Computed values

Q: What does r2SCAN+U and HSE06 give for Sr6YCrB6O18 in R-3?
A: The maximum polar-mode LO frequency ω_LO is 1351 1/cm.

Task: estimate the DFT (r2SCAN) result for SnCdF6 in R-3.
Answer: maximum polar-mode LO frequency ω_LO 628 1/cm

Task: estimate the DFT (r2SCAN) result for Mg2CaS3 in P-3m1.
Answer: maximum polar-mode LO frequency ω_LO 387 1/cm

Q: What does r2SCAN+U and PBEsol+U give for FeSbO2F2 in C2/c?
A: The maximum polar-mode LO frequency ω_LO is 689 1/cm.

Task: estimate the r2SCAN and HSE06 result for 6H-Ru2DyBa3O9.
Answer: maximum polar-mode LO frequency ω_LO 737 1/cm

Task: estimate the r2SCAN and r2SCAN+rVV10 result for stannous oxalate in C2/c.
Answer: maximum polar-mode LO frequency ω_LO 1720 1/cm

Q: What does r2SCAN and r2SCAN+rVV10 give for β-aluminium telluride?
A: The maximum polar-mode LO frequency ω_LO is 391 1/cm.

Q: What does r2SCAN and HSE06 give for Cr2(CN2)3 in R-3c?
A: The maximum polar-mode LO frequency ω_LO is 2226 1/cm.